DFT results

[DFT-PBEsol] ZrVCN in R-3m, (11-20) slab, d_slab = 6.2 Å: N(E) within ~0.2 eV of EF = 0.559 states/eV per atom
[r²SCAN+U] thallium jarosite (TlFe3S2O14H6), at a temperature of 300 K: κph ∥ a = 1.8 W m-1 K-1, lattice thermal conductivity along the b axis = 1.8 W m-1 K-1, LTC along the c-axis = 1.6 W m-1 K-1
[DFT-r2SCAN] RaSi6ON8 in Imm2: average Bader volume of Ra = 28.3 Å³, average Bader volume of Si = 3.1 Å³, average Bader volume of O = 13.8 Å³, average Bader volume of N = 16.4 Å³
[DFT-HSE06] ZnTe in F-43m, V migration by the interstitial mechanism, zinc-blende, charge +2, unpaired electrons: 3 (remark: The search reached its limit of time before it had tried every likely hop, so a lower path is likelier than usual): migration barrier in all three dimensions = 1.46 eV
[HISS] TaW3 in Immm, -1% biaxial strain in the (001) plane: calculated band gap = 0.0 eV
[r²SCAN+rVV10] monoclinic NdNbO4(110) with a hexagonal SrPd5(11-21) overlayer: minimum distance across the interface d_min = 2.27 angstrom, interfacial dipole energy = 1.58 eV
[r²SCAN with HSE06 band edges] Ca2PtSnO6 (calcium platinum tin oxide) in P21/c, Ca-site vacancy (V_{Ca}), in the growth limit that most favours this defect (remark: further charges may be stable): energy of formation for net charge -1 with the electron chemical potential at the VBM = 4.55 eV, energy of formation for net charge -2 with the electron chemical potential at the VBM = 5.28 eV
[r²SCAN with HSE06 band edges] orthorhombic Zr2WO12P2, H at an interstitial site (H_{i}): zero-phonon line (ZPL) for hole capture at q = 0 = 3.90 eV, reorganisation energy λ for hole capture by a centre of charge 0 = 1.42 eV, mean energy of the phonons coupled to hole capture by a centre of charge 0 = 94 meV, lower bound to the Huang-Rhys S factor for hole capture at a centre in charge state 0 = 15.1, classical barrier ΔEb for non-radiative hole capture in the 0 charge state = 1.09 eV, peak emission energy Eem for hole capture at charge 0 (if radiative) = 2.48 eV
[DFT-HSE06] CuZnF6 (copper zinc fluoride) in P-31c: largest sphere-integrated Cu moment magnitude = 1.07 μB, largest sphere-integrated Zn moment magnitude = 0.14 μB
[DFT-HSE06] amorphous HfO2, Cl at an interstitial site (Cl_{i}), averaged over sites (remark: this method failed its lab check; a learned potential made the glass): (+/0) level relative to the valence band maximum = 2.02 eV, donor ionization energy (+/0) = 3.60 eV, acceptor ionization energy (0/-) = 1.19 eV, (0/-) level's depth below the conduction band minimum = 4.42 eV, (+/-) level relative to the valence band maximum = 1.61 eV, (+/-) level's depth below the conduction band minimum = 4.01 eV
[PET-MAD-S 1.6 (machine-learned potential)] Mo-Cu-Ga compound Mo2CuGa in Pmmm, lattice fixed to that of V2CuGa: wavenumber of the lowest-lying optical phonon at the Brillouin zone centre (negative if imaginary) = 101.3 cm^-1
[r²SCAN+rVV10] CaLaAgTe2Se in Cmcm, at 300 K: heat-carrier mean free path (median) = 9.0 nm, median phonon group velocity (heat-carrying modes) = 1.6 km/s, median τ of heat-carrying phonons = 5.3 ps
[DFT-HSE06] Na3Cr2MoO6 in C2/m: calculated band gap = 3.1 eV
[DFT-r2SCAN] Co-Zn-Ga compound Co2ZnGa in I4/mmm (remark: With all its spins parallel, the crystal lies 31 meV per spin above this order in r2SCAN, which is far less than in the model. So its spins don't follow the model, and none of these values can be relied on): mean combined spin moment of each Co atom and the polarization it induces = 0.97 μB
[DD-RSH-CAM] CuErS2 in Pnma, erbium-on-copper antisite (remark: 4f levels left out): (2+/+) level relative to the valence band maximum = 2.35 eV, (2+/+) level's depth below the conduction band minimum = 0.71 eV, (+/0) level relative to the valence band maximum = 2.60 eV, donor ionization energy (+/0) = 0.46 eV, acceptor ionization energy (0/-) = 2.90 eV, (0/-) level's depth below the conduction band minimum = 0.16 eV
[DFT-r2SCAN] Zr2VRu5B2 (zirconium vanadium ruthenium boride) in P4/mbm: zirconium 4d density of states at the Fermi energy per eV per zirconium atom = 0.22, vanadium 3d density of states at the Fermi energy per eV per vanadium atom = 0.35, ruthenium 4d density of states at the Fermi energy per eV per ruthenium atom = 0.29, boron 2p density of states at the Fermi energy per eV per boron atom = 0.11
[DFT-r2SCAN] KZrSnF7 (potassium zirconium tin fluoride) in Pmna: Vzz at the K nucleus = 1.33 ×10²¹ V/m², EFG asymmetry parameter η at the K site = 0.95, unsigned quadrupole coupling constant (QCC) of K = 1.94 MHz, max. NQR freq. (K) = 1.11 MHz, Vzz at the Zr nucleus = -3.99 ×10²¹ V/m², EFG asymmetry parameter η at the Zr site = 0.56
[r²SCAN+U and HSE06] monoclinic Li2MnS2O8: electronic dielectric constant = 2.40, ε_ion = 3.89, refr. index = 1.55, refractive index anisotropy (Δn) = 0.016, sub-bandgap reflectance = 0.046, clamped-ion polarisability = 12.0 Å³ per formula unit
[DFT-r2SCAN] anti-K2NiF4-type Ca4P2O, (103) slab, terminated by a half-occupied layer of Ca over P: E_CBM − ESS (lowest unoccupied surface state) = 0.57 eV, tensile surface stress τ averaged over in-plane directions = 0.0 N/m
[DFT-HSE06] PdAgSbO4 in Imma: calculated band gap = 1.6 eV
[DFT-HSE06] Zr3In2OF12 in R-3m: calculated band gap = 4.3 eV
[r²SCAN + SOC] TiGeO4 in Cmmm, negative charge carriers (e⁻): maximum power factor divided by relaxation time at room temperature = 3.4 ×10¹⁰ W/(m K² s), maximum power factor divided by relaxation time at 600 K = 12 ×10¹⁰ W/(m K² s), maximum power factor divided by relaxation time at 900 K = 23 ×10¹⁰ W/(m K² s)
[DFT-r2SCAN] Y-Au-Zn compound YAu2Zn9 in I41/amd: formation enthalpy = -0.3 eV/atom
[HSE03] Ru-Rh-Pt compound Ru3RhPt2 in P3m1, (11-20) slab, d_slab = 4.1 Å: calculated band gap = 0.0 eV
[DFT-r2SCAN] chalcopyrite AlGaAs2 in I-42d: maximum thickness-shear electromechanical coupling coefficient k² = 0.4 %, maximum effective transverse piezoelectric coefficient e31,f = 0.15 C/m², largest piezoelectric energy harvesting (PEH) figure of merit = 0.2 GPa
[DFT-r2SCAN] Ti4Zn2O in Fd-3m: number of electrons in occupied 3d states per Ti atom = 3.0, band center ε_3d − EF of occupied Ti states = -1.54 eV, number of electrons in occupied 3d states per Zn atom = 9.9, band center ε_3d − EF of occupied Zn states = -7.58 eV, number of electrons in occupied 2p states per O atom = 4.9, band center ε_2p − EF of occupied O states = -7.06 eV
[DFT-r2SCAN] TlYbS2 (thallium ytterbium sulfide) in R-3m, (10-14) slab, terminated by S over TlYb: tensile surface stress τ averaged over in-plane directions = 0.6 N/m
[DFT-r2SCAN] Na2KPOS3 in Cm: atomic volume = 22 Å^3/atom
[DFT-r2SCAN] Ta2FeCoIr2Zn2 in P-4m2: elastic modulus c11 = 346 GPa, elastic modulus c12 = 88.1 GPa, elastic modulus c13 = 185 GPa, elastic modulus c33 = 252 GPa, elastic modulus c44 = 130 GPa, elastic modulus c66 = 32.0 GPa
[DFT-r2SCAN] SrGeSe2 in Pmc21, (112) slab: specific surface energy = 0.5 J m⁻²
[r²SCAN with HSE06 band edges] CuBO2 in I-42d, substitutional Mg impurity at the Cu site (Mg_{Cu}), in the growth limit that most favours this defect: E_form (EF at midgap) = 1.28 eV
[DFT-PBEsol] ZnCd2SeTe2 in Cm: calculated widest band gap in the vicinity of the Fermi level = 0.753 eV, calculated energy separation between the highest filled and lowest empty states = 0.753 eV